{"formula": "BiZnF6", "sg": "R-3", "xc": "r2SCAN+rVV10", "volume of the conventional unit cell (hexagonal axes) [Å³]": 334.8, "number of formula units Z": 3}
{"formula": "Pd8SbP2", "sg": "C2/m", "xc": "HSE06", "cell volume [Å³]": 334.8, "number of formula units Z": 2}
{"formula": "Ni2CuSn4", "sg": "R-3m", "xc": "optPBE-vdW", "unit-cell volume (hexagonal axes, Z = 3) [Å³]": 413.4, "volume per atom [Å³]": 19.69}
{"formula": "AgMnF4", "sg": "P-1", "xc": "PBE", "volume of the conventional unit cell (Z = 3) [Å³]": 282.6, "volume per atom [Å³]": 15.70}
{"formula": "Cs4Ba4Ni11Cu5SiAs15", "sg": "P1", "xc": "r2SCAN", "volume of the unit cell [Å³]": 880.8, "number of formula units Z": 1}
{"formula": "CdI2-type HfSe2", "xc": "PET-OMat-S+D3(BJ) (machine-learned potential)", "unit cell volume [Å³]": 72.81, "number of formula units Z": 1}
{"formula": "V6SnSb", "sg": "Pm-3", "xc": "SevenNet-0 (machine-learned potential)", "unit cell volume (8 atoms) [Å³]": 121.4, "volume per atom [Å³]": 15.18}
{"formula": "NaSnP", "sg": "P21/c", "xc": "r2SCAN+rVV10", "volume of the unit cell [Å³]": 306.2, "number of formula units Z": 4, "volume per atom [Å³]": 25.52}
{"formula": "TaWS2Se2", "sg": "P3m1", "xc": "PBE+D3(BJ)", "volume of the unit cell [Å³]": 231.5, "number of formula units Z": 2}
{"formula": "InGa3Al2As6", "sg": "C2", "xc": "HSE06", "volume of the conventional unit cell (24 atoms) [Å³]": 570.5, "volume per atom [Å³]": 23.77}
{"formula": "Ni2Pd5Sn", "sg": "P4/mmm", "xc": "r2SCAN", "cell volume V [Å³]": 116.0, "number of atoms in the cell": 8}
{"formula": "TaNb3S8", "sg": "P2/m", "xc": "PBE+D3(BJ)", "unit cell volume [Å³]": 227.3, "number of formula units Z": 1}
{"formula": "Y2Co4SiGeAs2", "sg": "Amm2", "xc": "PBEsol", "unit-cell volume [Å³]": 299.5, "number of formula units Z": 2}
{"formula": "Sr5Bi3O12", "sg": "P-1", "xc": "r2SCAN", "unit-cell volume (Z = 1) [Å³]": 309.0, "volume per atom [Å³]": 15.45}
{"formula": "Ga6BAs7", "sg": "R3m", "xc": "revPBE0", "volume of the unit cell (hexagonal axes) [Å³]": 917.9, "number of formula units Z": 3}
{"formula": "HfGeO4", "sg": "P4/nbm", "xc": "r2SCAN", "conventional cell volume (Z = 2) [Å³]": 122.2}